DFT results

At the HSE06 level, Cu6PtNiIr2 (space group Pm) (remark: doubtful: it includes the strain energy of another functional's geometry) shows a formation energy of 0.02 eV/atom.
At the r²SCAN level, Ir2Y2Sr (space group I4/mmm) shows a formation energy of -0.61 eV/atom.
At the r²SCAN+rVV10 level, La2PTe (space group R3m) shows a formation energy of -1.85 eV/atom.
According to r²SCAN, TiMg (space group Cmme) has a formation energy of 0.03 eV/atom.
According to r²SCAN, AlCa (space group Cmcm) has a formation energy of -0.27 eV/atom.
According to r²SCAN, AlGa4Mg3 (space group Pmma) has a formation energy of -0.06 eV/atom.
According to WC, IrAsTe (space group Pca21) (remark: doubtful: it includes the strain energy of another functional's geometry) has a formation energy of -0.41 eV/atom.
At the PBEsol level, Au5PdV2 (space group I4/mmm) shows a formation energy of 0.05 eV/atom.
According to HSE06, MgCaNa2As2 (space group P-4m2) has a formation energy of -0.77 eV/atom.
According to r²SCAN, IrCoTi2Y (space group I4mm) has a formation energy of -0.56 eV/atom.
According to r²SCAN+rVV10, PuCs2O2Br4 (space group P21/c) has a formation energy of -2.09 eV/atom.
According to r²SCAN, AgMg2Sc2 (space group I4/mmm) has a formation energy of -0.12 eV/atom.